Calculated properties

Formula & Symmetry & Functional & Rigidity modulus [GPa] & Modulus of elasticity in tension [GPa] & Poisson's ratio ν & Crystal density [g/cm^3] & B [GPa] & Universal anisotropic index \\
\hline
La$_{2}$RhIr$_{3}$Ga$_{4}$ & P$\bar{4}$m2, No. 115 & r2SCAN & 38.5 & 106 & 0.37 & 10.9 & 140 & 0.07 \\